DFT results

Within r2SCAN+rVV10, Cu2C3N3H5I2 (P-1) is found to have a hole effective mass mh* at 2° from [100] of 1.5 m_e and a hole mass mh at 18° off the b-axis of 8.5 m_e. Within r2SCAN+rVV10, AgNbO(SeO3)2 (Cmcm) is found to have an effective hole mass parallel to b of 3.6 m_e and a hole effective mass along c of 4.7 m_e. Na2CoU2(C2O4)6·4H2O (P-1) was studied in r2SCAN+U, where its hole effective mass mh* at 3° from [100] equals 6.2 m_e. Within r2SCAN+rVV10, C26H18Br4CuN4O2 (P-1) is found to have a hole effective mass mh* at 5° from [100] of 1.4 m_e and a hole effective mass along a direction 16° from [01−1] of 11 m_e.